{"compound": "hexagonal PdAg", "space_group": "P6̄m2", "method": "DFT-LDA", "conventional cell volume [Å³]": 30.09, "number of atoms in the cell": 2}
{"compound": "SrCa2CuN", "space_group": "P4/mmm", "method": "DFT (PBEsol)", "conventional cell volume [Å³]": 117.6, "number of atoms in the cell": 5, "volume per atom [Å³]": 23.52}
{"compound": "rock-salt tantalum(IV) carbide", "space_group": "Fm3̄m", "method": "DFT (PBEsol)", "conventional cell volume (Z = 4) [Å³]": 87.71}
{"compound": "hexagonal Y₄P₂O₃", "space_group": "P6̄m2", "method": "DFT (PBE)", "conventional cell volume [Å³]": 165.7, "number of atoms in the cell": 9}
{"compound": "cubic ZrVFe₄", "space_group": "F4̄3m", "method": "DFT (r2SCAN)", "conventional cell volume [Å³]": 332.4, "number of formula units Z": 4, "volume per atom [Å³]": 13.85}
{"compound": "orthorhombic PbSi₅C₂", "space_group": "Amm2", "method": "mBEEF", "conventional cell volume (16 atoms) [Å³]": 260.0}
{"compound": "tetragonal nickelous oxide (NiO)", "space_group": "P4/nmm", "method": "rev-vdW-DF2", "conventional cell volume [Å³]": 41.53, "number of atoms in the cell": 4}
{"compound": "KPd3Bi2", "space_group": "P6/mmm", "method": "DFT (r2SCAN)", "conventional cell volume [Å³]": 144.3, "number of atoms in the cell": 6, "volume per atom [Å³]": 24.05}
{"compound": "TiTaFeCo", "space_group": "F-43m", "method": "DFT (PBEsol)", "conventional cell volume [Å³]": 212.4, "number of atoms in the cell": 16}
{"compound": "cubic ordered Zr₀.₇₅Ti₀.₂₅O₂", "space_group": "P4̄3m", "method": "DFT-LDA", "conventional cell volume [Å³]": 125.8, "number of atoms in the cell": 12, "volume per atom [Å³]": 10.48}
{"compound": "orthorhombic SrNiGe₂", "space_group": "Cmcm", "method": "r2SCAN+rVV10", "conventional cell volume (Z = 4) [Å³]": 311.7, "volume per atom [Å³]": 19.48}
{"compound": "hexagonal iron diboride (FeB₂)", "space_group": "P6₃/mmc", "method": "DFT (PBEsol)", "conventional cell volume [Å³]": 45.10, "number of formula units Z": 2, "volume per atom [Å³]": 7.517}
{"compound": "Ti4InGeN2", "space_group": "P-6m2", "method": "r2SCAN+D3(BJ)-ATM", "conventional cell volume [Å³]": 107.1, "number of formula units Z": 1}
{"compound": "WMoIrPt", "space_group": "Pmm2", "method": "DFT (PBE)", "conventional cell volume (4 atoms) [Å³]": 60.97}
{"compound": "hexagonal WAl₂C₂", "space_group": "P6₃/mmc", "method": "hybrid DFT (HSE06)", "conventional cell volume [Å³]": 111.5, "number of atoms in the cell": 10}
{"compound": "trigonal CsKCd₂As₂", "space_group": "P3m1", "method": "PET-OMat-S+D3(BJ) (machine-learned potential)", "conventional cell volume [Å³]": 209.2, "number of atoms in the cell": 6}
{"compound": "triclinic H₂SeO₃", "space_group": "P1", "method": "rev-vdW-DF2", "conventional cell volume (12 atoms) [Å³]": 131.3, "volume per atom [Å³]": 10.94}
{"compound": "orthorhombic CdHgZnSe₃", "space_group": "Imm2", "method": "SevenNet-l3i5 (machine-learned potential)", "conventional cell volume (Z = 2) [Å³]": 336.5, "volume per atom [Å³]": 28.05}
{"compound": "cubic BAs", "space_group": "F-43m", "method": "B3LYP", "conventional cell volume (8 atoms) [Å³]": 112.2, "volume per atom [Å³]": 14.02}
{"compound": "AgHg2AlO4", "space_group": "I-42m", "method": "hybrid DFT (HSE06)", "conventional cell volume [Å³]": 240.4, "number of formula units Z": 2, "volume per atom [Å³]": 15.03}
{"compound": "monoclinic Li₃LaSbAs", "space_group": "P2/m", "method": "DFT (r2SCAN)", "conventional cell volume (12 atoms) [Å³]": 254.9, "volume per atom [Å³]": 21.24}
{"compound": "monoclinic AgZnGaSe₃", "space_group": "Cm", "method": "r2SCAN+D3(BJ)", "conventional cell volume (Z = 2) [Å³]": 285.2}
{"compound": "tetragonal Sc₂InN₂", "space_group": "I4/mmm", "method": "DFT (r2SCAN)", "conventional cell volume [Å³]": 145.9, "number of atoms in the cell": 10}
{"compound": "hexagonal PbGe₅Se₆", "space_group": "P6̄2m", "method": "DFT (PBEsol)", "conventional cell volume [Å³]": 274.3, "number of atoms in the cell": 12}